Q: What does r2SCAN+U+rVV10 give for CsTi(C₂O₄)₂·5H₂O [#11]?
A: The net magnetization is 0.041 T.

Q: What does DFT (r2SCAN) give for Zr₆NiZn₂ [#189]?
A: The net magnetization is 0.084 T and the spin polarization at the Fermi level is 12 %.

Task: estimate the DFT (r2SCAN) result for VMn2Co3 [Cmmm].
Answer: net magnetization 1.62 T and spin polarization at the Fermi level 73 %

Q: What does DFT (r2SCAN) give for Pu₂TeF₄ [#166]?
A: The net magnetization is 0.97 T and the spin polarization at the Fermi level is 100 %.

Q: What does DFT (r2SCAN) give for SrPu(PO₄)₂ [#12]?
A: The net magnetization is 0.27 T.

Q: What does r2SCAN+rVV10 give for AgMnTe₃ [#148]?
A: The net magnetization is 0.23 T and the spin polarization at the Fermi level is 9 %.

Q: What does DFT (r2SCAN) give for ordered MgZr₀.₅Ti₀.₅ [#99]?
A: The net magnetization is 0.015 T and the spin polarization at the Fermi level is 18 %.

Task: estimate the DFT (r2SCAN) result for orthorhombic CoSe2 [Pnnm].
Answer: net magnetization 0.22 T and spin polarization at the Fermi level 100 %